Simulation summary

hexagonal B2NP (space group P-6m2) / rev-vdW-DF2 / unit cell volume (4 atoms): 49.43 Å³
triclinic C7H14ClN10NdO6 (space group P-1) / r²SCAN+rVV10 / unit cell volume: 746.5 Å³ / number of formula units Z: 2
Tm2CdS4 (space group Fd-3m) / r²SCAN+D3 / unit cell volume: 1354 Å³ / number of atoms in the cell: 56
Rb2Cu2ZrSe4 (space group C222) / r²SCAN+rVV10 / unit cell volume: 473.8 Å³ / number of atoms in the cell: 18 / volume per atom: 26.32 Å³
rhombohedral BaMnO2 (space group R-3m) / PET-OMat-S (machine-learned potential) / unit cell volume (hexagonal axes): 192.9 Å³ / number of formula units Z: 3
Pb4Sn2TaSbO13 (space group P21) / r2SCAN / unit cell volume: 599.3 Å³ / number of formula units Z: 2 / volume per atom: 14.27 Å³
orthorhombic C3H10ClNO3 (space group P212121) / r²SCAN+rVV10 / unit cell volume: 697.0 Å³ / number of atoms in the cell: 72 / volume per atom: 9.680 Å³
tetragonal La2CH2 (space group I-4m2) / PBEsol / unit cell volume: 251.6 Å³ / number of formula units Z: 2
tetragonal Ag2CuVTe4 (space group P-42m) / PBEsol / unit cell volume: 227.6 Å³ / number of formula units Z: 1
orthorhombic SnGeN2 (space group Ima2) / r2SCAN / unit cell volume: 222.6 Å³ / number of formula units Z: 4
MgSn2O5 (space group Cmcm) / MACE-MPA-0 (machine-learned potential) / unit cell volume (32 atoms): 428.5 Å³
orthorhombic Ga2Te5 (space group Cmc21) / rev-vdW-DF2 / unit cell volume: 899.1 Å³ / number of atoms in the cell: 28
triclinic Sn4SiCGe4 (space group P1) / PBEsol / unit cell volume: 237.2 Å³ / number of atoms in the cell: 10
cubic NaScO2 (space group Fd-3m) / r2SCAN / unit cell volume: 734.7 Å³ / number of atoms in the cell: 64 / volume per atom: 11.48 Å³
tetragonal Zn5AuCu2 (space group I4/mmm) / r2SCAN / unit cell volume (Z = 2): 218.8 Å³ / volume per atom: 13.67 Å³
δ-Pd2Al3 (space group P-3m1) / rev-vdW-DF2 / unit cell volume (5 atoms): 80.97 Å³